SevenNet-l3i5 (machine-learned potential) run on Ni4GeSi3 (Pm) finished: cell volume = 100.1 Å³, number of atoms in the cell = 8
optPBE-vdW run on WTiRuNi (Pmmm) finished: cell volume (Z = 1) = 56.86 Å³, volume per atom = 14.22 Å³
OFR2 run on Ta2Al3 (I4/mmm, no. 139) finished: cell volume (Z = 2) = 163.2 Å³
r2SCAN meta-GGA run on LaZn7Al5 (Imm2, no. 44) finished: cell volume = 437.8 Å³, number of atoms in the cell = 26, volume per atom = 16.84 Å³
SOGGA run on Pd3MoSe5 (R3, no. 146) finished: cell volume (hexagonal axes) = 483.6 Å³, number of atoms in the cell = 27, volume per atom = 17.91 Å³
PET-OMat-S (machine-learned potential) run on WMo4Si3 (I4/mcm, no. 140) finished: cell volume = 463.2 Å³, number of atoms in the cell = 32
r2SCAN meta-GGA run on NaH (Fm-3m) finished: cell volume (8 atoms) = 109.8 Å³, volume per atom = 13.73 Å³
SevenNet-l3i5 (machine-learned potential) run on TiWAl6 (P4/mmm) finished: cell volume = 122.7 Å³, number of formula units Z = 1
B1WC run on MgZn3Se2Te2 (Cmm2, no. 35) finished: cell volume (16 atoms) = 415.2 Å³
MACE-MPA-0 (machine-learned potential) run on HfSnO4 (Cmmm, no. 65) finished: cell volume = 152.3 Å³, number of formula units Z = 2, volume per atom = 12.69 Å³
r2SCAN meta-GGA run on Ta4WC5 (C2/m) finished: cell volume = 219.3 Å³, number of formula units Z = 2
r2SCAN meta-GGA run on Rb2Cd2SSe2 (C2/m, no. 12) finished: cell volume (14 atoms) = 442.0 Å³
EAM (force field) run on MoAg (P21/m) (remark: doubtful) finished: cell volume = 69.87 Å³, number of formula units Z = 2
PET-OMAD-S (machine-learned potential) run on Ru2CuAl6 (P-3m1) finished: cell volume = 145.5 Å³, number of atoms in the cell = 9
DFT (PBEsol) run on BaIn2SnO6 (R3) finished: cell volume (hexagonal axes) = 421.1 Å³, number of atoms in the cell = 30
DFT (PBEsol) run on NbMnCoTl (F-43m, no. 216) (remark: not the ground state) finished: cell volume = 237.2 Å³, number of atoms in the cell = 16